Within r2SCAN+U, FeZrTaO6 (P42nm) is found to have a 2p-projected electron count per O site in the occupied bands of 5.0 and an occupied O 2p band centre relative to the VBM of -2.55 eV.
Within DFT-r2SCAN, Cs<sub>3</sub>Ta<sub>5</sub>O<sub>14</sub> (P31m, no. 157) is found to have a 5p-projected electron count per Cs site in the occupied bands of 6.0, an occupied Cs 5p band centre relative to the VBM of -5.46 eV, a 5d-projected electron count per Ta site in the occupied bands of 2.5, an occupied Ta 5d band centre relative to the VBM of -2.71 eV, a 2p-projected electron count per O site in the occupied bands of 4.9 and an occupied O 2p band centre relative to the VBM of -1.58 eV.
ordered MgIn<sub>4.5</sub>Ga<sub>0.5</sub> (P4/mmm, no. 123) was studied in DFT-r2SCAN, where its 4p-projected electron count per Ga site in the occupied bands equals 1.7 and its DOS-weighted average of E − E<sub>F</sub> over occupied Ga 4p states equals -3.60 eV.
MgV<sub>2</sub>Ir<sub>3</sub> (P4/mmm, no. 123) was studied in DFT-r2SCAN, where its 3d-projected electron count per V site in the occupied bands equals 3.8, its DOS-weighted average of E − E<sub>F</sub> over occupied V 3d states equals -2.56 eV, its 5d-projected electron count per Ir site in the occupied bands equals 8.1 and its DOS-weighted average of E − E<sub>F</sub> over occupied Ir 5d states equals -3.33 eV.
Within r2SCAN+rVV10, RbKGeTeSe<sub>2</sub> (C2/m, no. 12) is found to have a 4p-projected electron count per Ge site in the occupied bands of 2.4, a 5s-projected electron count per Te site in the occupied bands of 1.8, an occupied Te 5s band centre relative to the VBM of -10.61 eV, a 5p-projected electron count per Te site in the occupied bands of 4.4, an occupied Te 5p band centre relative to the VBM of -2.10 eV and a 4p-projected electron count per Se site in the occupied bands of 4.8.
CrMnGaC (P-3m1, no. 164) was studied in DFT-r2SCAN, where its 4p-projected electron count per Ga site in the occupied bands equals 2.3, its DOS-weighted average of E − E<sub>F</sub> over occupied Ga 4p states equals -3.93 eV, its 2p-projected electron count per C site in the occupied bands equals 3.3 and its DOS-weighted average of E − E<sub>F</sub> over occupied C 2p states equals -4.84 eV.
Within DFT-r2SCAN, Rb2K2V2O7 (C2/m) is found to have a 4p-projected electron count per Rb site in the occupied bands of 6.0, an occupied Rb 4p band centre relative to the VBM of -8.74 eV, a 3p-projected electron count per K site in the occupied bands of 6.0, an occupied K 3p band centre relative to the VBM of -11.45 eV, a 3d-projected electron count per V site in the occupied bands of 3.0 and an occupied V 3d band centre relative to the VBM of -2.58 eV.
ilmenite-type MnGeO<sub>3</sub> was studied in r2SCAN+U, where its 3d-projected electron count per Mn site in the occupied bands equals 5.2, its occupied Mn 3d band centre relative to the VBM equals -2.31 eV, its 4s-projected electron count per Ge site in the occupied bands equals 0.6, its occupied Ge 4s band centre relative to the VBM equals -8.59 eV, its 4p-projected electron count per Ge site in the occupied bands equals 0.9 and its occupied Ge 4p band centre relative to the VBM equals -5.60 eV.
InGaZrBr<sub>6</sub> (P-31c, no. 163) was studied in r2SCAN+rVV10, where its 4d-projected electron count per Zr site in the occupied bands equals 2.5, its 4p-projected electron count per Br site in the occupied bands equals 5.3 and its occupied Br 4p band centre relative to the VBM equals -2.86 eV.
clathrate-I Na<sub>4</sub>Si<sub>23</sub> was studied in DFT-r2SCAN, where its 3p-projected electron count per Si site in the occupied bands equals 2.9 and its DOS-weighted average of E − E<sub>F</sub> over occupied Si 3p states equals -4.50 eV.
Within DFT-r2SCAN, Mg<sub>2</sub>Ag (P-62m, no. 189) is found to have a 4d-projected electron count per Ag site in the occupied bands of 9.9 and a DOS-weighted average of E − E<sub>F</sub> over occupied Ag 4d states of -5.31 eV.
La<sub>2</sub>Rh<sub>4</sub>GaAs<sub>3</sub> (P-4m2, no. 115) was studied in DFT-r2SCAN, where its 4p-projected electron count per As site in the occupied bands equals 3.4 and its DOS-weighted average of E − E<sub>F</sub> over occupied As 4p states equals -4.28 eV.